## orthorhombic Tl$_{2}$PdSe$_{2}$ (Cmcm)
r2SCAN+rVV10 results
total spin moment: 0.00 μB per formula unit

## orthorhombic RbLaUS$_{4}$ (Imma)
r2SCAN+rVV10 results
total spin moment: 0.00 μB per formula unit

## monoclinic Ca$_{2}$HfZrO$_{6}$ (P2$_{1}$/c)
r²SCAN results
total spin moment: 0.00 μB per formula unit

## trigonal YScPo$_{2}$ (P-3m1)
r²SCAN results
total spin moment: 0.00 μB per formula unit

## monoclinic Ca$_{3}$CdS$_{4}$ (C2/m)
r2SCAN+rVV10 results
total spin moment: 0.00 μB per formula unit

## orthorhombic La$_{6}$CoSi$_{3}$ (Immm)
r²SCAN results
total spin moment: 0.00 μB per formula unit

## VAg2 (Cmcm)
v2-sregTM results
remark: not the ground state
total spin moment: 1.81 μB per formula unit

## trigonal Al$_{35}$SiAs$_{36}$ (P-3m1)
GGA-PBEsol results
total spin moment: 0.00 μB per formula unit

## NaYPt6Au2B2 (P6/mmm)
r²SCAN results
total spin moment: 0.00 μB per formula unit

## hexagonal LaRh$_{3}$Zn$_{2}$ (P6/mmm)
r²SCAN results
total spin moment: 0.00 μB per formula unit

## triclinic TlCdFe$_{2}$Cl$_{8}$ (P1)
r2SCAN+U+rVV10 results
total spin moment: 1.00 μB per formula unit

## rhombohedral PaTi$_{4}$S$_{8}$ (R-3m)
r²SCAN results
total spin moment: 1.0 μB per formula unit